DFT results

trigonal Sm2O2S (space group P-3m1)
functional: PBEsol, with HSE06's band energies
acoustic-phonon resistivity share ρac/ρ for electrons (nearest 5%): 0.00 %
electron momentum scattering time: 18 fs
electron mobility μe along the most favorable axis, from full electron–phonon matrix elements: 52 cm2/V·s
magnitude of the thermoelectric power α for electron doping of 10¹⁸ cm⁻³ within that model: 440 μV K⁻¹
HSE06 electron DOS effective mass: 1.00 mₑ
acoustic-phonon contribution to the hole resistivity, to the nearest 5%: 20 %